Computed values

Rh$_{2}$ZrMg$_{3}$ in Amm2, No. 38 by r²SCAN -> compression modulus 80 GPa
Zr2TiAgN in P4/mmm by r²SCAN -> compression modulus 158 GPa
hcp Cd by vdW-DF-cx -> compression modulus 56 GPa [lab value: bulk modulus 46.7 GPa (hcp)]
FeMnSrAs$_{2}$ in I$\bar{4}$m2, No. 119 by r²SCAN -> compression modulus 56 GPa
MnBaKO$_{4}$ in Pnma, No. 62 by r²SCAN+U -> compression modulus 54 GPa
Sc2H2ClBr3 in P3m1 by rVV10 -> compression modulus 36 GPa
IrLi$_{2}$Si$_{3}$ in P6$_{3}$/mmc, No. 194 by r²SCAN+rVV10 -> compression modulus 125 GPa
Ta$_{5}$Sb$_{4}$ in I4/m, No. 87 by r²SCAN -> compression modulus 111 GPa